{"formula": "AgTaWO6", "sg": "Pna21, no. 33", "xc": "HSE06", "calculated least direct gap [eV]": 4.04, "calculated band gap with spin-orbit coupling [eV]": 3.93, "density [g/cm³]": 6.81, "energy above competing phases [meV/atom]": 18}